Crystal & Space group & Case & Method & Calculated energy gap [eV] \\
\hline
Be2Zn5S7 & R3m & +3% biaxial strain in the (0001) plane & HSE06 & 3.61 \\
Ca3MgAlCO2N & R3m & - & an optimally tuned hybrid & 2.77 \\
β-oxygen & R$\bar{3}$m & -1% biaxial strain parallel to (0001) & HSE06+D3 & 4.23 \\
YAH (yttrium orthoaluminate) & - & with r2SCAN cell and atomic positions & B3LYP & 5.83 \\